Simulation summary

r²SCAN run on Ca2Ta2O7 (space group #63) finished: bulk modulus = 150 GPa
r²SCAN run on Co4PdAl5 (space group #123) finished: bulk modulus = 176 GPa
BEEF-vdW run on ZrMoSe4 (space group P-6m2) finished: bulk modulus = 25 GPa
r²SCAN run on AlSiO3(OH) (space group #14) finished: bulk modulus = 140 GPa
r2SCAN+rVV10 run on Bi2Sn3Te6 (space group #12) finished: bulk modulus = 34 GPa
rVV10 run on BaSrTl4Te4 (space group #10) finished: bulk modulus = 25 GPa
r2SCAN+U run on Ti2IrO6 (space group #14) finished: bulk modulus = 245 GPa
PET-OMat-S (machine-learned potential) run on CdHgZn2Te4 (space group #8) finished: bulk modulus = 37 GPa